HSE06+D3(BJ) gives ordered In<sub>0.75</sub>Ga<sub>0.25</sub>Se<sub>0.75</sub>S<sub>0.25</sub> [R3m] a calculated energy gap of 1.25 eV.
r2SCAN+rVV10 with HSE06 band edges predicts that R-3m NaErS2(10-14) on I-42d CuGaS2(110) (remark: 4f levels left out) has a ΔE<sub>v</sub> (NaErS<sub>2</sub> relative to CuGaS<sub>2</sub>) of -1.36 eV and a ΔE<sub>c</sub> (NaErS<sub>2</sub> relative to CuGaS<sub>2</sub>) of -0.401 eV.
r2SCAN + spin-orbit coupling gives valence-band holes in Ag<sub>8</sub>SF<sub>6</sub> [R-3] (remark: The undoped crystal's own electrons and holes change the coefficient by 10 μV/K or more up to 10¹⁸ per cm³ at 300 K, up to 10²⁰ at 600 K and up to 10²⁰ at 900 K, and the second set's often at heavier doping and lower temperature too. Those values, of which some even have their sign reversed, hang on the gap, and on giving electrons and holes the same relaxation time. r2SCAN usually makes a gap too narrow. HSE06 gives these bands a gap of 1.08 eV) a 600 K Seebeck coefficient when doped to 1e+18 carriers per cubic centimeter of -157 uV/K, a 600 K Seebeck coefficient when doped to 1e+19 carriers per cubic centimeter of 74 uV/K, a 600 K Seebeck coefficient when doped to 1e+20 carriers per cubic centimeter of 340 uV/K and a 600 K Seebeck coefficient when doped to 1e+21 carriers per cubic centimeter of 162 uV/K.
r2SCAN+rVV10 gives LaSnOSe<sub>2</sub> [P4/nmm] an unscreened intraband plasma energy of 3.57 eV, a minimum Drude plasma frequency over polarization directions of 0.22 eV, a lowest volume plasmon energy E<sub>p</sub> of 15.14 eV, an interband transition threshold of 0.81 eV, a solar absorptance of an opaque sample of 65 % and a visible light transmittance of a 10 nm film of 62 %.
PBEsol gives TiPtRhZn [I-4m2] (keeping the TiPtNiZn lattice) (remark: doubtful) a bare in-plane plasma frequency ω<sub>p</sub>,ab of 4.130 eV.
r²SCAN predicts that Sc<sub>3</sub>Rh<sub>3</sub>GeAs<sub>2</sub> [P-62m] (remark: metallic, and in good metals electrons carry most of the heat) has a bulk/shear modulus ratio of 2.41, a longitudinal sound velocity v<sub>L</sub> of 5.70 km/s, a v<sub>t</sub> of 2.94 km/s, an average elastic wave velocity v<sub>m</sub> of 3.30 km/s, a Debye temperature (Θ<sub>D</sub>) of 387 K and a minimum lattice thermal conductivity of 1.0 W/(m K).
r2SCAN+rVV10 predicts that HgPuO<sub>2</sub>(TeO<sub>3</sub>)<sub>2</sub> [C2/m] has a mean atomic volume of 15.6 Å³ per atom.
r2SCAN+rVV10 predicts that amorphous Si<sub>43</sub>N<sub>27</sub>H<sub>21</sub>C<sub>9</sub> (2.401 g/cc) (remark: a learned potential made the glass) has a mean Born charge of C of -1.53 e, a mean Born charge of H of -0.25 e, a mean Born charge of N of -2.72 e and a mean Born charge of Si of 2.25 e.
r2SCAN+U predicts that Cu<sub>2</sub>Ti<sub>3</sub>O<sub>7</sub> [P-1] has a ΔE<sub>f</sub> of -2.57 eV per atom.
r²SCAN gives Ba<sub>3</sub>Pd<sub>4</sub>Au<sub>4</sub> [I-43m] a mean atoms-in-molecules (AIM) basin volume for Ba of 27.6 Å3, a mean atoms-in-molecules (AIM) basin volume for Pd of 19.3 Å3 and a mean atoms-in-molecules (AIM) basin volume for Au of 29.3 Å3.
DD-RSH-CAM with spin-orbit coupling predicts that Ga<sub>2</sub>SiS [I-42d] has a calculated lowest direct band-to-band transition energy minus band gap in DD-RSH-CAM of 0.19 eV.
HSE06 predicts that B on Si's site in amorphous ZrSiO4 (mean over sites) (remark: this method missed its lab check; a learned potential made the glass; only 1 of 6 sites gave a value) has a vertical defect level above E<sub>v</sub>, charge state -1 to 0 of 0.06 eV and an E<sub>CBM</sub> − ε<sub>vert</sub>(-1→0) of 5.55 eV.
PBEsol predicts that Sc<sub>5</sub>Co<sub>4</sub>Sb [P4/mmm] has a bulk modulus B of 106 GPa.
PBEsol predicts that ordered YSc<sub>0.5</sub>In<sub>0.5</sub>N<sub>2</sub> [Cmmm] (at a pressure of 8 GPa) has a softest optical mode frequency at q = 0 (negative if unstable) of 102.4 cm-1.
r2SCAN+rVV10 gives Sc<sub>5</sub>GaTe<sub>4</sub> [I4/m] a density of states within about 0.2 eV of the Fermi energy of 0.488 states/eV per atom.
PET-MAD-S 1.6 (machine-learned potential) gives Zn<sub>2</sub>CdBe<sub>4</sub>STe<sub>6</sub> [Cm] a shear modulus (VRH average) of 30.63 GPa, a VRH-averaged elastic modulus E of 77.05 GPa, a Poisson's ratio (Hill) of 0.258, a longitudinal wave velocity of the polycrystalline aggregate of 4.235 km/s, a transverse wave speed c<sub>T</sub> in a polycrystalline solid of 2.420 km/s and an elastic-constant Debye temperature T<sub>D</sub> of 275.9 K.
r2SCAN+U gives Zn<sub>2</sub>CrF<sub>6</sub> [P2<sub>1</sub>/c] (remark: without LO-TO splitting) a highest optical phonon frequency at Γ of 513 cm-1.
r2SCAN+U gives Rb2NaTi3F12 [P21/m] a nearest-neighbour Ti–F distance of 1.88 Å, a nearest-neighbour Na–F distance of 2.24 Å and a nearest-neighbour Rb–F distance of 2.82 Å.
r2SCAN+rVV10 predicts that an AuSn(10-11)/TiAlN<sub>2</sub>(001) [rock salt (100)] stack has a work of interfacial separation of 1.69 J m⁻², a shortest interatomic distance across the interface of 2.39 Å and a work function difference (AuSn minus TiAlN<sub>2</sub>) of 2.96 eV.
r2SCAN and r2SCAN+rVV10 gives orthorhombic Sb<sub>2</sub>Se<sub>3</sub> a highest polar LO phonon frequency of 233 cm-1.
r2SCAN+U predicts that weberite-type Ag<sub>2</sub>NiGaF<sub>7</sub> has a density-of-states mass of conduction electrons of 0.51 m_e, an effective density of states in the conduction band at room temperature of 9.3e+18 cm⁻³, a CB1–CB2 separation within the CBM spin channel of 2.13 eV, an effective mass of holes of 30 m_e, a DOS effective mass m*<sub>DOS</sub> (holes) of 23 m_e and a VB effective density of states at room temperature of 2.8e+21 cm⁻³.
r²SCAN predicts that the (42-1) surface of Cu2Ru3O8 [C2/m] (ending in Cu over Ru3O8) has an out-of-plane displacement of outer copper atoms (positive away from the slab centre) of -0.16 Å.
r²SCAN gives the (0 1 0) face of AgRu<sub>2</sub>(P<sub>2</sub>O<sub>7</sub>)<sub>2</sub> [P-1] (a half layer of O termination above O, P, 2 O, Ru, 2 O, P, O, PO, 2 O and O) a workfunction of 8.40 eV.
PBEsol predicts that C54 RuAl<sub>2</sub> (at a pressure of 2 GPa) has a longest Ru–neighbour distance in the first coordination sphere of 2.707 Å and a volumetric strain of -1.080 %.
TPSS predicts that TiAl3-type Pd3In [I4/mmm] (+3% uniaxial strain along [100]) has a calculated energy gap of 0.00 eV.
r2SCAN+rVV10 with HSE06 band edges gives a tin dioxide (100)/thulium nitride (100) stack (remark: 4f levels left out) a ΔE<sub>v</sub> (SnO<sub>2</sub> relative to TmN) of -3.22 eV and a ΔE<sub>c</sub> (SnO<sub>2</sub> relative to TmN) of -1.30 eV.
r2SCAN+rVV10 predicts that P-6m2 MoC(10-11) on R-3m CaGa2As2(10-14) has a shortest interatomic distance across the interface of 2.52 Å and an interface dipole (ID) of 0.485 eV.
r2SCAN with HSE06's shift predicts that amorphous Ge27Ag20Ga19Se34 (remark: a learned potential made the glass) has an optical constant n at 1550 nm of 4.497.
r2SCAN shifted to the HSE06 gap gives Ca(O<sub>2</sub>)Br [C2/m] a refractive index in the long-wavelength limit of 2.03, a high-frequency dielectric constant of 4.10, a birefringence in the long-wavelength limit of 0.679, a birefringence at a wavelength of 589 nm of 0.112, a direct absorption edge (α = 1 μm⁻¹) of 1.97 eV and a calculated optical absorption onset relative to E<sub>g</sub> of 0.06 eV.
r2SCAN+D3(BJ) gives TiSHCl [R3m] ((0001) plane strained biaxially by +1.6%, remaining dimensions unchanged) an effective mass of electrons of 2.07 m_e.
HSE06+D3 predicts that an atomically thin sheet of γ′-GaSe (layer count 3) has an energy of cleavage of 0.20 J m⁻².
r²SCAN predicts that La<sub>3</sub>Pt<sub>8</sub>Ga [R3m] has a calculated energy gap of 0.00 eV.